Computed values

BEEF-vdW predicts that Ni₆CoPt (space group P6̄m2, No. 187) has a unit cell volume of 94.27 Å³ and a number of atoms in the cell of 8.
PET-MAD-S 1.6+D3(BJ) (machine-learned potential) predicts that LuHAt₂ (space group P6₃/mmc, No. 194) has a unit cell volume (8 atoms) of 214.7 Å³ and a volume per atom of 26.84 Å³.
PET-OMat-S (machine-learned potential) gives YAgZrS₄ (space group Imma, No. 74) a unit cell volume (Z = 4) of 668.0 Å³.
PBEsol gives Ba₃Ti₂O₇ (space group Fmm2, No. 42) a unit cell volume (48 atoms) of 672.9 Å³ and a volume per atom of 14.02 Å³.
PET-MAD-S 1.6 (machine-learned potential) predicts that InAgTeSe (space group P2/m, No. 10) has a unit cell volume (Z = 2) of 205.9 Å³.
r²SCAN predicts that PdS (space group P4₂/mmc, No. 131) has a unit cell volume (Z = 2) of 75.40 Å³.
r2SCAN+U predicts that Li₅Ni₂F₁₂ (space group C2, No. 5) has a unit cell volume of 356.1 Å³ and a number of formula units Z of 2.
r²SCAN gives TiNi₇ (space group P6̄m2, No. 187) a unit cell volume of 87.68 Å³ and a number of atoms in the cell of 8.